Formula, Symmetry, Method, Volume [Å³/atom]
pyrochlore V2Lu2O7, -, r2SCANh, 11.0
Li5NBr2, Immm, MACE-MPA-0 (machine-learned potential), 17.3